Computed values

Within HSEsol, CaPo in Fm-3m is found to have a unit cell volume (8 atoms) of 271.8 Å³ and a volume per atom of 33.98 Å³.
Tl₂Sr(SeO₄)₂ in No. 166 was studied in r2SCAN+rVV10, where its cell volume V (hexagonal axes) equals 618.5 Å³ and its number of atoms in the cell equals 39.
Within HSEsol, Li₄GeSe₄ in No. 23 is found to have a unit cell volume of 392.8 Å³ and a number of atoms in the cell of 18.
cubic ScN was studied in PBEsol, where its volume of the conventional unit cell equals 89.46 Å³ and its number of formula units Z equals 4.
51R-SiC in R3m was studied in SevenNet-l3i5 (machine-learned potential), where its unit-cell volume (hexagonal axes, 102 atoms) equals 1070 Å³.
MgScAgTl in No. 216 was studied in PBE, where its unit-cell volume (16 atoms) equals 337.9 Å³ and its volume per atom equals 21.12 Å³.
β-quartz SiO₂ was studied in MACE-MPA-0 (machine-learned potential), where its cell volume equals 125.9 Å³ and its number of atoms in the cell equals 9.
Within PBEsol, HfCoGa in No. 189 is found to have a cell volume of 132.0 Å³ and a number of formula units Z of 3.
Within PET-OMat-S (machine-learned potential), TiMoW₂Fe₈ in No. 156 is found to have a volume of the conventional unit cell of 146.8 Å³, a number of formula units Z of 1 and a volume per atom of 12.24 Å³.
Within r2SCAN, LuCuOS in No. 67 is found to have a cell volume V of 247.7 Å³ and a number of atoms in the cell of 16.
YS2 in C2/m was studied in BEEF-vdW, where its unit cell volume (Z = 4) equals 279.2 Å³ and its volume per atom equals 23.27 Å³.
Within AM05, LiIrGa2 in Fm-3m is found to have a unit cell volume (16 atoms) of 216.7 Å³.
TiRhSi in No. 62 was studied in PBEsol, where its cell volume (Z = 4) equals 169.4 Å³ and its volume per atom equals 14.12 Å³.
Within AFQMC, C in Fd-3m is found to have a cell volume V (8 atoms) of 45.10 Å³.
HfFeC2 in Amm2 was studied in r2SCAN, where its volume of the conventional unit cell (Z = 2) equals 83.60 Å³.
Al4NAsSb2 in P3m1 was studied in PET-OMat-S (machine-learned potential), where its unit cell volume equals 184.3 Å³ and its number of atoms in the cell equals 8.
MnBi₂Se₂Te₂ in No. 166 was studied in SevenNet-l3i5+D3(BJ) (machine-learned potential), where its conventional cell volume (hexagonal axes) equals 587.9 Å³, its number of formula units Z equals 3 and its volume per atom equals 28.00 Å³.
Within PBEsol, BaLuAuS₂Te in No. 63 is found to have a unit cell volume of 637.3 Å³, a number of atoms in the cell of 24 and a volume per atom of 26.55 Å³.
Within r2SCAN, VAu₃ in No. 123 (remark: not the ground state; doubtful) is found to have a unit cell volume of 65.67 Å³, a number of atoms in the cell of 4 and a volume per atom of 16.42 Å³.
Y₂Pt₄AuGa₃ in No. 115 was studied in r2SCAN, where its volume of the unit cell equals 186.4 Å³ and its number of formula units Z equals 1.
NaSi₂P₃ in No. 5 was studied in r2SCAN, where its unit cell volume (96 atoms) equals 1997 Å³.
Ni₄Cu₂Si₇ in No. 12 was studied in r2SCAN, where its unit cell volume (26 atoms) equals 339.0 Å³.
BiCu₄O₃ in No. 125 was studied in r2SCAN+rVV10, where its cell volume V equals 204.5 Å³ and its number of formula units Z equals 2.
Within r2SCAN, SrZn₂As₂ in No. 164 is found to have a volume of the conventional unit cell of 111.9 Å³ and a number of atoms in the cell of 5.
Within r2SCAN+rVV10, BiCdO₂Cl in No. 38 is found to have a unit-cell volume (10 atoms) of 187.6 Å³.
Within r2SCAN0, AgIrF₇ in No. 62 is found to have a unit cell volume (Z = 4) of 557.6 Å³.
Within PET-OMAD-S+D3(BJ) (machine-learned potential), ordered Sc₀.₅In₀.₂₅Al₀.₂₅N in No. 12 is found to have a unit cell volume (16 atoms) of 168.9 Å³.
Within r2SCAN, Na₄Ir₅Pd₃B₈ in No. 3 is found to have a unit cell volume of 287.2 Å³ and a number of formula units Z of 1.
columbite-type SnO₂ was studied in PBEsol, where its cell volume V (Z = 4) equals 143.2 Å³ and its volume per atom equals 11.93 Å³.
CdHgSn₂S₂ in No. 6 was studied in PBEsol, where its unit cell volume equals 150.0 Å³ and its number of formula units Z equals 1.
Within PET-OMat-S (machine-learned potential), ordered Cs₀.₅Rb₀.₅CdF₃ in No. 225 is found to have a unit cell volume of 744.9 Å³, a number of atoms in the cell of 40 and a volume per atom of 18.62 Å³.
Within PBEsol, MgPbSSe in P3m1 is found to have a volume of the unit cell (Z = 1) of 120.3 Å³.